Task: estimate the r2SCAN+rVV10 result for Fm$\bar{3}$m Li$_{3}$Sb(111) with a P6$_{3}$/mmc Ti(0001) overlayer (remark: this method failed a lab check: work of separation).
Answer: W$_{sep}$ 1.34 J/m2

Q: What does r2SCAN+rVV10 give for P2$_{1}$/m ZrSe$_{3}$(001) with a Pm$\bar{3}$m ScAl$_{3}$(100) overlayer (remark: this method failed a lab check: work of separation)?
A: The W$_{sep}$ is 1.18 J/m2.

Task: estimate the r2SCAN+rVV10 result for Pm$\bar{3}$m SrTiO$_{3}$(100) with a P4/mmm FePd(001) overlayer (remark: this method failed a lab check: work of separation).
Answer: W$_{sep}$ 3.10 J/m2

Q: What does r2SCAN+rVV10 give for CuPd(110) on AlF3(01−12) (rhombohedral trifluoride structure) (remark: this method failed a lab check: a work of adhesion's change between two substrates)?
A: The W$_{sep}$ is 0.39 J/m2, the effective work of adhesion min(W$_{sep}$, 2γ_metal) is 0.39 J/m2 and the equilibrium contact angle is 143 °.

Q: What does r2SCAN+rVV10 give for Im-3m Li(110) on P42/mnm V8N(210), fit 4?
A: The W$_{sep}$ is 1.97 J/m2, the minimum distance across the interface d$_{min}$ is 2.70 angstrom and the ΔΦ (Li relative to V$_{8}$N) is -0.961 eV.

Q: What does r2SCAN+rVV10 give for P2$_{1}$/c Bi$_{2}$O$_{3}$(010) with an I4/mmm In(101) overlayer (remark: this method failed a lab check: work of separation)?
A: The W$_{sep}$ is 0.58 J/m2.

Q: What does r2SCAN+rVV10 give for I-42m Ag2ZnSnS4(001) on P4/nmm WO3(001)?
A: The W$_{sep}$ is 0.35 J/m2, the minimum distance across the interface d$_{min}$ is 2.29 angstrom and the interface dipole potential step ΔV is -1.33 eV.

Q: What does r2SCAN+rVV10 give for P2$_{1}$3 CoSi(110) with a Fm$\bar{3}$m Al(111) overlayer, lattice match 4?
A: The W$_{sep}$ is 2.30 J/m2, the minimum distance across the interface d$_{min}$ is 2.34 angstrom and the ΔΦ (Al relative to CoSi) is -0.927 eV.

Task: estimate the r2SCAN+rVV10 result for Pm$\bar{3}$m KMnF$_{3}$(110) with a F$\bar{4}$3m GaSb(110) overlayer, lattice match 2.
Answer: W$_{sep}$ 0.700 J/m2, minimum distance across the interface d$_{min}$ 2.04 angstrom and interface dipole potential step ΔV 0.834 eV

Task: estimate the r2SCAN+rVV10 result for Pm-3m HfRu(110) on Pm-3m ZrRu(110).
Answer: W$_{sep}$ 5.46 J/m2, minimum distance across the interface d$_{min}$ 2.78 angstrom and ΔΦ (HfRu relative to ZrRu) 0.145 eV

Q: What does r2SCAN+rVV10 give for I4$_{1}$/a HfGeO$_{4}$(001) with a R$\bar{3}$c ScBO$_{3}$(10$\bar{1}$4) overlayer?
A: The W$_{sep}$ is 0.98 J/m2, the minimum distance across the interface d$_{min}$ is 1.91 angstrom and the interface dipole potential step ΔV is -0.13 eV.

Task: estimate the r2SCAN+rVV10 result for Fm$\bar{3}$m CaO(100) with a P6$_{3}$/mmc Ru(0001) overlayer (remark: this method failed a lab check: work of separation).
Answer: W$_{sep}$ 1.01 J/m2